Calculated properties

r2SCAN predicts that RhCo2ScB (space group P4/mmm) has a width of hyperbolic range of 0.00 eV and a mean interband ε2 from 800 to 2500 nm of 28. r2SCAN gives Al5Pt2Ti (space group I4/mmm) a bulk modulus of 137 GPa.